Calculated properties

## SrAl6 (P4/mmm, No. 123)
AM05 results
theoretical band gap: 0.00 eV

## BaZnOSe (P63mc)
PBEsol+U results
theoretical band gap: 2.06 eV

## K2CdSnS4 (C2, No. 5), +1.6% uniaxial strain along [010]
hybrid DFT (HSE06) results
theoretical band gap: 2.98 eV
experiment: unstrained K2CdSnS4 (monoclinic): band gap = 2.2 eV

## CsNaLaF5 (C2/c, No. 15)
hybrid DFT (HSE06) results
theoretical band gap: 8.03 eV